compound  symmetry  system  method  result
Y3Co2Zn4  C2/m  -  r²SCAN  n(Y 4d) per atom summed over filled states 2.5; normalized first moment of the occupied Y 4d projected density of states about EF -1.94 eV; n(Co 3d) per atom summed over filled states 7.9; normalized first moment of the occupied Co 3d projected density of states about EF -1.97 eV; n(Zn 3d) per atom summed over filled states 9.9; normalized first moment of the occupied Zn 3d projected density of states about EF -7.29 eV
AlNdGe₂O₇  P2₁/c  evaluated at temperature T = 600 K  r²SCAN  Λ_median of heat-carrying phonons 29 nm; median group velocity of heat-carrying phonons 3.3 km s⁻¹; median relaxation time of heat-carrying phonons 6.4 ps
Ru₃Sc₃GeAs₂  P-62m  -  r²SCAN  Sc 3d partial density of states at the Fermi level per eV per Sc atom 0.15; Ru 4d partial density of states at the Fermi level per eV per Ru atom 0.53; Ge 4s partial density of states at the Fermi level per eV per Ge atom 0.028; Ge 4p partial density of states at the Fermi level per eV per Ge atom 0.12; As 4s partial density of states at the Fermi level per eV per As atom 0.004; As 4p partial density of states at the Fermi level per eV per As atom 0.063
MoBiS₃  P-3  -  r²SCAN+rVV10  ρ 5.92 g/cc; energy above the convex hull of competing phases 74 meV atom⁻¹; cohesive energy 4.23 eV atom⁻¹; electronic density of states at the Fermi level N(EF) 0.12 per eV per atom
CsCuO2  Cmcm  -  r²SCAN+U  bulk modulus K 35 GPa
V₂ZnS₄  Ima2  -  r²SCAN  11 component of the elastic stiffness tensor in Voigt notation 160 GPa; 12 component of the elastic stiffness tensor in Voigt notation 71.0 GPa; 13 component of the elastic stiffness tensor in Voigt notation 56.5 GPa; 22 component of the elastic stiffness tensor in Voigt notation 126 GPa; 23 component of the elastic stiffness tensor in Voigt notation 72.6 GPa; 33 component of the elastic stiffness tensor in Voigt notation 162 GPa
Na₂RbAs  Pmmn  -  r²SCAN+rVV10  principal EFG component Vzz at the Rb site 2.15 ×10²¹ V/m²; Rb quadrupolar asymmetry parameter ηQ 0.67; magnitude of CQ(Rb) 6.93 MHz; highest Rb NQR frequency 3.72 MHz; principal EFG component Vzz at the Na site 2.04 ×10²¹ V/m²; Na quadrupolar asymmetry parameter ηQ 0.16
film of cubic CuI (110) on cubic C (100), lattice match 3  -  -  r²SCAN+rVV10  minimum atom–atom distance between film and substrate 1.92 Å